[r²SCAN+rVV10] trigonal ordered RbGdTe1.5S0.5 (space group P3m1): mean atomic volume = 34.6 Å³/atom
[rev-vdW-DF2] tetragonal PdCuAl2 (space group P4/mmm): mean atomic volume = 13.9 Å³/atom
[DFT-r2SCAN] hexagonal HgCoS2 (space group P63/mmc): mean atomic volume = 18.4 Å³/atom
[DFT-PBEsol] monoclinic Al6SbAsTe4 (space group C2/m): mean atomic volume = 22.9 Å³/atom
[DFT-r2SCAN] cubic AgGe32Si31 (space group P-43m): mean atomic volume = 21.4 Å³/atom
[DFT-r2SCAN] orthorhombic Y3Pd4Si4 (space group Immm): mean atomic volume = 18.6 Å³/atom
[r²SCAN+rVV10] trigonal Ba3Pd6Sb2As (space group P-3m1): mean atomic volume = 25.7 Å³/atom
[DFT-r2SCAN] tetragonal ReGaGe (space group I4mm): mean atomic volume = 14.4 Å³/atom